DFT results

| compound | symmetry | functional | states at the Fermi level [per eV per atom] |
|---|---|---|---|
| Na<sub>3</sub>Hg<sub>2</sub> | P4<sub>2</sub>/mnm | r2SCAN | 0.43 |